First-principles data

r²SCAN+rVV10 run on BiAlBr6 (P-1) finished: mean Bader basin volume (Bi) = 23.1 Å³, mean Bader basin volume (Al) = 5.3 Å³, mean Bader basin volume (Br) = 38.1 Å³
r2SCAN meta-GGA run on CeCoH6 (R-3m) finished: mean Bader basin volume (Ce) = 18.7 Å³, mean Bader basin volume (Co) = 10.7 Å³, mean Bader basin volume (H) = 5.9 Å³
r²SCAN+rVV10 run on La6CP2S3 (C2/m) finished: mean Bader basin volume (La) = 22.2 Å³, mean Bader basin volume (C) = 23.0 Å³, mean Bader basin volume (P) = 30.7 Å³, mean Bader basin volume (S) = 29.4 Å³
r2SCAN meta-GGA run on MoRu3P2 (Pmc21) finished: mean Bader basin volume (Mo) = 13.1 Å³, mean Bader basin volume (Ru) = 14.0 Å³, mean Bader basin volume (P) = 12.2 Å³
r2SCAN meta-GGA run on strontium tetrafluoroborate (C2/m) finished: mean Bader basin volume (Sr) = 16.9 Å³, mean Bader basin volume (B) = 1.0 Å³, mean Bader basin volume (F) = 13.7 Å³
r2SCAN meta-GGA run on La3Si2 (P4/mbm) finished: mean Bader basin volume (La) = 27.4 Å³, mean Bader basin volume (Si) = 29.7 Å³
r²SCAN+rVV10 run on Pt2TiS6 (C2/m) finished: mean Bader basin volume (Pt) = 15.5 Å³, mean Bader basin volume (Ti) = 8.7 Å³, mean Bader basin volume (S) = 23.1 Å³
r2SCAN meta-GGA run on K3LuF6 (C2/m) finished: mean Bader basin volume (K) = 20.6 Å³, mean Bader basin volume (Lu) = 11.7 Å³, mean Bader basin volume (F) = 18.3 Å³